Computed values

We ran r2SCAN meta-GGA on Y5Mg2Ni2 (Cmce, #64) and found that its plasma frequency is 2.22 eV, its rms Fermi velocity is 2.57 ×10⁵ m/s, its resistivity times mean free path is 27.2 ×10⁻¹⁶ Ω m², its lowest plasma frequency is 1.79 eV, its highest plasma frequency is 2.43 eV and its resistivity times mean free path along best axis is 23.1 ×10⁻¹⁶ Ω m².